compound & symmetry & method & avg. interlayer spacing [angstrom] \\
\hline
In2Ga2SSe3 & Pm & HSE06+D3 & 8.367 \\
ZrSnS$_{4}$ & Cm & HSE06+D3 & 6.086 \\